Simulation summary

- orthorhombic CaBiO2I (Cmcm): HSE06 hybrid DFT theoretical VBM–CBM gap 3.78 eV
- CsNa2BSeS2 (Pmmn): r2SCAN+rVV10 shifted to the HSE06 gap zero-frequency electronic refractive index 1.94, clamped-ion dielectric permittivity ε(∞) 3.77, real refractive index (589 nm) 2.01, optical anisotropy Δn in the long-wavelength limit 0.212, Δn at 589 nm 0.253, Abbe coefficient 18
- Cs3Ce2ScS6 (C2/m): r2SCAN+rVV10 electron effective mass 0.67 m_0
- Hf3TiIn2C2 (P3m1): r2SCAN meta-GGA first-neighbor distance r(Ti–C) 2.17 angstrom, first-neighbor distance r(Hf–C) 2.25 angstrom, first-neighbor distance r(Ti–In) 3.03 angstrom, first-neighbor distance r(Hf–In) 3.13 angstrom
- monoclinic C4H7BrINTe2 (Cc): DFT-LDA reciprocal of the direction-averaged inverse hole effective mass 2.283 m_0
- triclinic Te2O3F2 (P-1), interstitial O: HSE06 hybrid DFT (remark: further charges may be stable) (0/+2) thermodynamic transition level above the valence band edge 1.51 eV, (0/+2) thermodynamic transition level below the conduction band edge 3.15 eV
- tetragonal ScTaAu8 (P4/m): SG4 DOS within ~0.4 eV of EF 0.377 states/eV per atom, highest zone-center phonon frequency of the computed cell 233.5 cm⁻¹
- Pt2Ta9S6 (P-62m): r2SCAN meta-GGA volume per atom 18.8 Å^3/atom